{"formula": "LaAsP₄", "sg": "P2₁/m", "case": "at 300 kelvin", "xc": "r²SCAN", "cubic forces at classical thermal displacements percent of harmonic": 17, "four phonon percent of heat carrying phonons scattering": 5, "tunnelling percent of conductivity": 2}
{"formula": "Mn₂FeH₆", "sg": "Fm-3m", "xc": "r²SCAN", "formation energy [eV per atom]": -0.1}
{"formula": "Na3OsO4", "sg": "P2/c", "xc": "r²SCAN", "sizes of spin moments (with spin-orbit coupling, Os) [μB]": 1.19}
{"formula": "Zn₂SeS", "sg": "R3m", "case": "F(S)", "xc": "HSE", "transition level above valence band (+1/-1) [eV]": 2.11, "transition level below conduction band (+1/-1) [eV]": 0.51}
{"formula": "Na₂TiO₃", "sg": "C2/c", "xc": "r²SCAN", "rms displacement along one axis at 298 K (Na) [Å]": 0.106, "rms displacement along one axis at 298 K (Ti) [Å]": 0.077, "rms displacement along one axis at 298 K (O) [Å]": 0.093}
{"formula": "Ba₂CaTeO₆", "sg": "Fm-3m", "case": "conduction-band electrons", "xc": "r2SCAN+SOC", "highest power factor over relaxation time (300 K) [×10¹⁰ W/(m K² s)]": 2.8, "highest power factor over relaxation time (600 K) [×10¹⁰ W/(m K² s)]": 11, "highest power factor over relaxation time (900 K) [×10¹⁰ W/(m K² s)]": 20}
{"formula": "Ba₂W₃O₁₀", "sg": "C2/m", "xc": "r2SCAN+U and HSE06", "static dielectric constant": 37}
{"formula": "Y2ZrNiCu2Al3", "sg": "Amm2", "xc": "r²SCAN", "mean Bader charge (Y) [e]": 1.59, "mean Bader charge (Zr) [e]": 1.40, "mean Bader charge (Ni) [e]": -2.83, "mean Bader charge (Cu) [e]": -1.76, "mean Bader charge (Al) [e]": 0.59}
{"formula": "hexagonal barium titanium sulfide", "sg": "P6₃/mmc", "xc": "r²SCAN", "remark": "has imaginary modes; may be too low, without LO-TO splitting", "highest phonon frequency [cm-1]": 424}
{"formula": "Mg₂Al₂S₅", "sg": "P-3m1", "case": "Si(Al)", "xc": "r2SCAN+rVV10 with HSE06 band edges", "emission width at 300 K (hole capture at charge -1) [eV]": 0.58}
{"formula": "TiCuAl₂", "sg": "R-3m", "case": "Zn(Cu) (next to 6 Cu and 6 Ti), sublattice concentration 1/8", "xc": "PET-OMat-S (machine-learned potential)", "substitution energy [eV]": -0.3}
{"formula": "SrAg₂CuF₆", "sg": "P2₁/c", "xc": "r2SCAN+U", "mean Bader charge (Ag) [e]": 0.77, "mean Bader charge (Sr) [e]": 1.71, "mean Bader charge (Cu) [e]": 1.44, "mean Bader charge (F) [e]": -0.78}